Computed values

Mo2W2Se7S (space group Cm), -1.5% uniaxial strain along [001], other dimensions held; HSE06+D3(BJ); calculated smallest direct gap 1.585 eV